DFT results

Task: estimate the r2SCAN+rVV10 result for Sn2(SO4)3 (R-3).
Answer: vibrational entropy (50 K) 32 J/(mol K), vibrational entropy (100 K) 99 J/(mol K), vibrational entropy (200 K) 219 J/(mol K), vibrational entropy (298 K) 316 J/(mol K), vibrational entropy (600 K) 541 J/(mol K) and vibrational entropy (1000 K) 736 J/(mol K)

Q: What does PBEsol+DMFT give for VP4 (C2/c) (-1.6% biaxial strain in the (100) plane)?
A: The electronic heat capacity coefficient γ is 7.690 mJ/(mol K²).

Q: What does DFT (r2SCAN) give for cubic Zr3Co6Si2 (Im-3m)?
A: The energy above hull is 34 meV/atom, the cohesive energy is 5.48 eV/atom, the states at Fermi level is 0.85 per eV per atom, the unenhanced Sommerfeld coefficient is 22.1 mJ/(mol K²) and the density is 7.60 g/cm³.

Q: What does DFT (r2SCAN) give for tetragonal SrPd4Bi2 (P42/mnm)?
A: The energy above hull is 37 meV/atom, the cohesive energy is 3.72 eV/atom, the states at Fermi level is 0.41 per eV per atom, the unenhanced Sommerfeld coefficient is 6.79 mJ/(mol K²), the density is 10.3 g/cm³ and the formation energy with spin-orbit coupling is -0.437 eV/atom.

Q: What does DFT (r2SCAN) give for BaIrAl6 (P4/mmm)?
A: The energy above hull is 78 meV/atom, the cohesive energy is 4.30 eV/atom, the states at Fermi level is 0.36 per eV per atom, the unenhanced Sommerfeld coefficient is 6.80 mJ/(mol K²), the density is 4.97 g/cm³ and the formation energy with spin-orbit coupling is -0.457 eV/atom.

Q: What does DFT (r2SCAN) give for orthorhombic ordered LaGa0.5Al1.5 (Pmm2)?
A: The energy above hull is 15 meV/atom, the cohesive energy is 4.18 eV/atom, the states at Fermi level is 0.51 per eV per atom, the unenhanced Sommerfeld coefficient is 3.60 mJ/(mol K²) and the density is 4.70 g/cm³.

Q: What does DFT (r2SCAN) give for orthorhombic Ca3Fe2Ge7 (Cmmm)?
A: The energy above hull is 144 meV/atom, the cohesive energy is 3.85 eV/atom, the states at Fermi level is 0.51 per eV per atom, the unenhanced Sommerfeld coefficient is 14.4 mJ/(mol K²) and the density is 5.29 g/cm³.

Task: estimate the PBEsol+DMFT result for tetragonal FeCo2Ga4 (I4/mmm).
Answer: electronic heat capacity coefficient γ 21.259 mJ/(mol K²)

Q: What does PBEsol+DMFT give for B2 TiRu (Pm-3m) (+4.5% shear strain between [001] and [110])?
A: The electronic heat capacity coefficient γ is 1.296 mJ/(mol K²).

Q: What does harmonic phonons (r2SCAN, with PBEsol+U's Born charges) give for SrMn3InAl7Te16 (P1)?
A: The ratio of the lowest phonon gap's upper edge to its lower (1 if there is no gap) by r2SCAN is 1.06, the zero-point energy by r2SCAN is 27.4 meV per atom, the vibrational entropy at 298 K by r2SCAN is 1137 J/(mol K) and the harmonic heat capacity at 298 K by r2SCAN is 658 J/(mol K).

Q: What does DFT (r2SCAN) give for orthorhombic InRh3O6 (Cmmm)?
A: The energy above hull is 9 meV/atom, the cohesive energy is 4.70 eV/atom, the states at Fermi level is 0.47 per eV per atom, the unenhanced Sommerfeld coefficient is 11.0 mJ/(mol K²) and the density is 7.65 g/cm³.

Task: estimate the DFT (r2SCAN) result for monoclinic Sr8Ag2Ga (Cm).
Answer: energy above hull 79 meV/atom, cohesive energy 2.21 eV/atom, states at Fermi level 0.69 per eV per atom, unenhanced Sommerfeld coefficient 17.7 mJ/(mol K²) and density 3.48 g/cm³

Q: What does DFT (r2SCAN) give for tetragonal Mn2As (P4/nmm)?
A: The energy above hull is 0.0 meV/atom, the cohesive energy is 3.47 eV/atom, the states at Fermi level is 0.42 per eV per atom, the unenhanced Sommerfeld coefficient is 2.97 mJ/(mol K²) and the density is 6.52 g/cm³.

Q: What does DFT (r2SCAN) give for monoclinic NiPdGe2 (P21/m)?
A: The energy above hull is 16 meV/atom, the cohesive energy is 4.45 eV/atom, the states at Fermi level is 0.35 per eV per atom, the unenhanced Sommerfeld coefficient is 3.32 mJ/(mol K²) and the density is 8.74 g/cm³.

Task: estimate the r2SCAN+rVV10 result for monoclinic Ni3CoTe8 (C2/m).
Answer: energy above hull 0.0 meV/atom, cohesive energy 3.55 eV/atom, states at Fermi level 0.43 per eV per atom, unenhanced Sommerfeld coefficient 12.2 mJ/(mol K²), density 7.65 g/cm³ and formation energy with spin-orbit coupling -0.233 eV/atom

Task: estimate the PBEsol+DMFT result for cubic Ti2C.
Answer: electronic heat capacity coefficient γ 2.898 mJ/(mol K²)